DFT results

| compound | space group | case | theory | remark | result |
|---|---|---|---|---|---|
| NbWIrO9 | #143 | neutral H interstitial defect, 36-atom host supercell | r²SCAN+SOC | - | near-Fermi-level density of states (DOS, window half-width ≈ 0.4 eV) 0.300 states/eV per atom |
| HfTaGa | #129 | - | WC | doubtful | near-Fermi-level density of states (DOS, window half-width ≈ 0.4 eV) 0.715 states/eV per atom |
| Ti2Si | #140 | - | rMS-RPBEl | - | near-Fermi-level density of states (DOS, window half-width ≈ 0.4 eV) 0.599 states/eV per atom |
| CeSeCl | P4/nmm | - | BEEF-vdW | - | near-Fermi-level density of states (DOS, window half-width ≈ 0.4 eV) 1.535 states/eV per atom; electron spin polarization in an energy window around E_F 96.96 %; highest spin moment of any atom 0.987 Bohr magnetons |
| La2Ir4Sn3Sb | #115 | neutral Sn-site vacancy (4-fold site), 30-atom host supercell | HSE06 | - | near-Fermi-level density of states (DOS, window half-width ≈ 0.4 eV) 0.402 states/eV per atom |
| Fe15Co | Pm-3m | neutral He interstitial, 32-atom cell | r²SCAN+rVV10 | - | near-Fermi-level density of states (DOS, window half-width ≈ 0.4 eV) 0.630 states/eV per atom; electron spin polarization in an energy window around E_F -55.39 %; total magnetization of the cell 82.58 Bohr magnetons; highest spin moment of any atom 2.822 Bohr magnetons |
| CoRh2Se2S2 | #74 | - | HSE03 | - | near-Fermi-level density of states (DOS, window half-width ≈ 0.4 eV) 0.517 states/eV per atom |
| ZrAu6Ag | #12 | neutral Ag-site vacancy, 32-atom host supercell | r2SCAN | - | near-Fermi-level density of states (DOS, window half-width ≈ 0.4 eV) 0.402 states/eV per atom |
| Sn3STe5 | R3 | - | LDA | - | near-Fermi-level density of states (DOS, window half-width ≈ 0.4 eV) 0.604 states/eV per atom |
| La6As2SbBi3 | P-1 | - | r²SCAN+SOC | - | near-Fermi-level density of states (DOS, window half-width ≈ 0.4 eV) 0.182 states/eV per atom |
| YGaAl2 | #123 | - | r2SCAN | - | near-Fermi-level density of states (DOS, window half-width ≈ 0.4 eV) 0.315 states/eV per atom |
| Mo2B3 | #63 | - | r²SCAN+SOC | - | near-Fermi-level density of states (DOS, window half-width ≈ 0.4 eV) 0.406 states/eV per atom |
| GeSi3C | #160 | Al incorporated on the Si sublattice (site 3 of 6), 1 out of 18 | vdW-DF3-opt2 | - | near-Fermi-level density of states (DOS, window half-width ≈ 0.4 eV) 0.140 states/eV per atom |
| TiTaNbMo6 | Fmm2 | Hf substituting for Nb, 1 in 4 | r2SCAN | - | near-Fermi-level density of states (DOS, window half-width ≈ 0.4 eV) 0.709 states/eV per atom |
| TiNbIr2SiGe | P-6m2 | 2 + 2 superlattice | MS-PBEl | doubtful: the cell's symmetry or starting geometry may have kept it from a lower structure | near-Fermi-level density of states (DOS, window half-width ≈ 0.4 eV) 0.502 states/eV per atom |
| ScSe | P63/mmc | - | vdW-DF-cx | - | near-Fermi-level density of states (DOS, window half-width ≈ 0.4 eV) 0.695 states/eV per atom |